Computed values

cubic YNi₄Au [F4̄3m, No. 216]
functional: r2SCAN
magnetic moment: 1.38 μB per formula unit

Ca2MnTaO6 [P21/c]
functional: PBE
total magnetic moment per formula unit: 0.00 μB